Calculated properties

SnSi4C in Imm2, at 12 GPa
functional: r²SCAN
lowest Γ-point phonon frequency excluding acoustic modes (imaginary reported as negative): 78.90 1/cm

Ba2Pd(PO4)2 in C2/m
functional: r²SCAN
energy above the hull (EAH): 6 meV atom⁻¹
cohesive energy: 5.54 eV per atom
D_calc: 4.46 g cm⁻³

TlInGa2I8 in I-4m2
functional: r²SCAN+rVV10
⟨q_Bader⟩(Tl): 0.64 e
⟨q_Bader⟩(In): 0.70 e
⟨q_Bader⟩(Ga): 1.06 e
⟨q_Bader⟩(I): -0.43 e

Gd2PuO6 in P-3m1
functional: HSE
calculated Eg^dir: 1.87 eV

CeRhSi in Pnma
functional: r²SCAN
E(VB) − E(VB−1) in the spin channel of the valence-band maximum: 0.00 eV

Sr3Ca3TiS8 in R-3m
functional: r²SCAN+rVV10
absolute value of eQV_zz/h at the calcium nucleus: 1.27 MHz
highest nuclear quadrupole resonance frequency of calcium: 0.271 MHz
principal component of the electric field gradient at the titanium site: 0.37 ×10²¹ V/m²
quadrupole asymmetry parameter for titanium: 0.00
absolute value of eQV_zz/h at the titanium nucleus: 2.22 MHz
highest nuclear quadrupole resonance frequency of titanium: 0.476 MHz

Ti2MnCoRh2Ga2 in P-4m2
functional: r²SCAN
abs. cross section per particle volume (small sphere in water, 400–700 nm): 9.3 μm²/μm³
abs. cross section per particle volume (small sphere in water, 700–1350 nm): 4.5 μm²/μm³

FrFe(SO4)2 in P-3
functional: r²SCAN+U
mean Fe spin magnetic moment including the spin polarization it induces: 5 μB

BaRhSb2 in Cmcm
functional: r²SCAN+rVV10
5d-projected local density of states at the Fermi level per eV per barium atom: 0.26
4d-projected local density of states at the Fermi level per eV per rhodium atom: 0.57
5s-projected local density of states at the Fermi level per eV per antimony atom: 0.053
5p-projected local density of states at the Fermi level per eV per antimony atom: 0.35

Ba3Ga2SnSi in Imm2
functional: r²SCAN
hyperbolic bandwidth: 0.21 eV
mean imaginary part of the interband dielectric function from 800 to 2500 nm: 11

Ca3AuN in Pm-3m, neutral v_N, N-rich limit
functional: r²SCAN
formation energy E_f: 2.36 eV

Zr6PtBi in Pm-3
functional: r²SCAN
average volume per atom: 21.5 Å³/atom

LaPd2Au4 in I4/mmm
functional: r²SCAN
n(Au 5d) per atom summed over filled states: 9.7
occupied Au 5d band center relative to the Fermi level: -4.73 eV

HfThBr8 in I-4m2
functional: CAM-B3LYP+SOC
remark: without LO-TO splitting
highest-frequency Γ mode without LO–TO splitting: 217 1/cm

WMo2Te2Se2S2 in P3m1
functional: r²SCAN+rVV10
remark: has imaginary modes
largest imaginary phonon frequency: -9 1/cm

Fm-3m Pt(100) on Fd-3m C(100)
functional: r²SCAN+rVV10 with HSE06 band edges
remark: this method failed a lab check: a barrier's change between two metals on one substrate
Schottky barrier to the conduction band: 4.39 eV
Schottky barrier to the valence band: 0.910 eV
observed: Pt on C (diamond): Schottky barrier for holes 2 eV (film, (100) face, B-doped CVD layer, oxidised surface)

ScGaTe2 in R-3m
functional: r²SCAN+rVV10
imaginary part of the dielectric constant due to interband transitions at 3 eV: 18
imaginary part of the dielectric constant due to interband transitions at 5 eV: 12

B4H10 in P21/c
functional: r²SCAN+rVV10
electron effective mass me* along the b direction: 1.2 m₀
electron effective mass at 23° from the normal to the bc plane: 1.4 m₀
electron effective mass along an axis tilted 3 degrees from [10−1]: 1.4 m₀

SrZnP2 in Pnma
functional: r²SCAN
reflectivity (450 nm): 34 %
reflectivity (550 nm): 32 %
reflectivity (633 nm): 31 %
reflectivity (650 nm): 30 %

amorphous Zn2SnO4
functional: r²SCAN+rVV10
remark: a learned potential made the glass; this method failed its lab check; its conductivities tend to be low
Allen-Feldman thermal conductivity at 100 K: 0.461 W/(m K)
Allen-Feldman thermal conductivity at 150 K: 0.601 W/(m K)
Allen-Feldman thermal conductivity at 200 K: 0.695 W/(m K)
Allen-Feldman thermal conductivity at 250 K: 0.760 W/(m K)
Allen-Feldman thermal conductivity at 400 K: 0.859 W/(m K)
Allen-Feldman thermal conductivity at 500 K: 0.888 W/(m K)

TiWRe2 in Fm-3m
functional: r²SCAN
B0: 304 GPa

Bi3SCl7 in P3m1
functional: r²SCAN+rVV10
electron effective mass in the ab plane: 0.40 m₀
electron effective mass me* along the c direction: 7.8 m₀

Na3Bi3US8 in R-3m
functional: r²SCAN+rVV10
U–S nearest-neighbor distance: 2.72 angstrom
Bi–S nearest-neighbor distance: 2.82 angstrom
Na–S nearest-neighbor distance: 2.89 angstrom

Y6Cu2N in P21/c
functional: r²SCAN
Y–N nearest-neighbor distance: 2.41 angstrom
Y–Cu nearest-neighbor distance: 2.78 angstrom

LaPdGe2 in Cmcm
functional: r²SCAN
temperature coefficient of resistance (TCR) at 300 K: 0.35 % per K
77 K resistivity: 5.8 μΩ·cm
8 nm wire resistivity at 300 K along the best of three axes: 38 μΩ·cm
current-weighted carrier mean free path ℓ (300 K): 6.2 nm
transport relaxation time τtr (Drude model, 300 K): 8.5 fs
electron thermal conductivity ke at 300 K (WF law): 25 W/(m K)

LaNi3In6 in Pmmn
functional: r²SCAN
principal component of the electric field gradient at the lanthanum site: 8.73 ×10²¹ V/m²
quadrupole asymmetry parameter for lanthanum: 0.54
absolute value of eQV_zz/h at the lanthanum nucleus: 43.5 MHz
highest nuclear quadrupole resonance frequency of lanthanum: 9.03 MHz

CsRbCO3 in C2/c
functional: r²SCAN
single-crystal elastic constant C11: 72.4 GPa
single-crystal elastic constant C12: 29.5 GPa
single-crystal elastic constant C13: 19.0 GPa
single-crystal elastic constant C22: 71.3 GPa
single-crystal elastic constant C23: 18.1 GPa
single-crystal elastic constant C33: 35.5 GPa

sulphur (S) in P3_221, uniaxially strained by +0.75% along [0001]
functional: r²SCAN+D3(BJ)
lowest Γ-point phonon frequency excluding acoustic modes (imaginary reported as negative): 22.17 1/cm

NaAlSiO4 in P213, holes
functional: r²SCAN + spin-orbit coupling
remark: The holes are so heavy that they may hop rather than move in bands, which the calculation assumes
maximum PF/τ at 300 K: 11 ×10¹⁰ W/(m K² s)
maximum PF/τ at 600 K: 12 ×10¹⁰ W/(m K² s)
maximum PF/τ at 900 K: 11 ×10¹⁰ W/(m K² s)

GdMn3V4O12 in R-3
functional: r²SCAN+U
net magnetization: 1.35 μB per atom

C11H11NO5Zn in P2_1
functional: r²SCAN+rVV10
electron effective mass me* along the b direction: 11 m₀
effective mass of electrons at an angle of 14° to the crystallographic c axis: 22 m₀

MgHfCu2 in Fm-3m
functional: r²SCAN
n(Hf 5d) per atom summed over filled states: 3.7
occupied Hf 5d band center relative to the Fermi level: -2.12 eV
n(Cu 3d) per atom summed over filled states: 9.7
occupied Cu 3d band center relative to the Fermi level: -3.37 eV